MnGaSe2Cl in P2/m by DFT (PBEsol) (remark: not the ground state) -> volume of the conventional unit cell 110.3 Å³, number of formula units Z 1, volume per atom 22.06 Å³